DFT results

When InAlTe2 (I4/mcm, tetragonal) (start: HSE06) is calculated with G₀W₀@HSE06 with spin-orbit coupling, the energy margin of the topological classification (G0W0) is 1.52 eV and the E_inv (G0W0, negative for inverted bands) is 1.52 eV.